DFT results

[HSEsol] trigonal CaBi2O6 [P-31m]: cell volume = 128.6 Å³, number of atoms in the cell = 9
[MACE-MPA-0 (machine-learned potential)] trigonal RbPtO6I [P312]: cell volume = 155.2 Å³, number of formula units Z = 1